triclinic Br4 I2 K2 Ta1 (P-1, #2) by r2SCAN+rVV10 -> convex hull distance ΔE_hull 24 meV/atom, cohesive energy 3.43 eV per atom, ρ 4.51 g/cc, ΔEf with SOC -1.312 eV per atom